Simulation summary

According to DFT-HSE06, cubic Ga3AlSb4 (P-43m) has a calculated band gap Eg of 1.1 eV.
According to DFT-HSE06, cubic Cd7In6Si4As16 (I-43m) has a calculated band gap Eg of 0.0 eV.
According to DFT-HSE06, rhombohedral SrZrP2 (R-3m) has a calculated band gap Eg of 0.0 eV.
At the DFT-r2SCAN level, tetragonal SrMgPt2Ga (I-4m2) shows a calculated band gap Eg of 0.0 eV.